BeP2 (P41212) by DFT (r2SCAN) => formation energy -0.38 eV atom⁻¹
fluorite-type CoSi2 (Fm-3m) by DFT (r2SCAN) => formation energy -0.40 eV atom⁻¹ [measured: formation enthalpy = -24.6 kcal/mol, or -0.356 eV/atom (298 K)]
K2PdSe10 (Pbam) by vdW-DF3-opt2 => formation energy -0.37 eV atom⁻¹
K2Se5 (C2/m) by PET-MAD-S 1.6 (machine-learned potential) => formation energy -0.71 eV atom⁻¹
K2LiCoH6 (P-3m1) by r²SCAN+rVV10 => formation energy -0.39 eV atom⁻¹
CaMn2Ge2 (I4/mmm) by DFT (r2SCAN) => formation energy -0.52 eV atom⁻¹
InPTe4 (P-42c) by r²SCAN+rVV10 => formation energy -0.05 eV atom⁻¹
MnFeAgAl3 (I4/mmm) by N12 => formation energy -0.28 eV atom⁻¹